Computed values

AlTi4Se4S4 in F-43m
functional: DFT-r2SCAN
B0: 60 GPa

tetragonal PtCr2MoN in P4/mmm, No. 123
functional: DFT-r2SCAN
B0: 219 GPa

Ca6Mg2O in Fm-3m
functional: DFT-r2SCAN
B0: 30 GPa

triclinic C10H24AlN3 in P-1, No. 2
functional: r²SCAN+rVV10
B0: 12 GPa

cubic Ag3CrS4 in P-43m, No. 215
functional: MACE-MPA-0 (machine-learned potential)
B0: 17 GPa

Nb2V3Al in P63/mmc
functional: DFT-r2SCAN
B0: 179 GPa

monoclinic Al6WNbNi4 in C2/m, No. 12
functional: DFT-HSE06
B0: 166 GPa

tetragonal ZnCo2W in P4/mmm, No. 123
functional: DFT-HSE06
B0: 229 GPa

orthorhombic Al2Cr in Pnma, No. 62
functional: DFT-r2SCAN
B0: 100 GPa

tetragonal Zn9Pd2Y in I41/amd, No. 141
functional: DFT-r2SCAN
B0: 110 GPa

HgGeTe in Pnma
functional: r²SCAN+rVV10
B0: 41 GPa

CdGa2SnSb4 in I-4
functional: r²SCAN+rVV10
B0: 50 GPa

orthorhombic Al9Nb2Ta in Fmmm, No. 69
functional: PET-MAD-S 1.6 (machine-learned potential)
B0: 124 GPa

omeiite (OsAs2) in Pnnm
functional: DFT-r2SCAN
B0: 181 GPa

monoclinic Sc2CaSe4 in P2/m, No. 10
functional: r²SCAN+rVV10
B0: 52 GPa

cubic MgKBO3 in P213, No. 198
functional: DFT-r2SCAN
B0: 62 GPa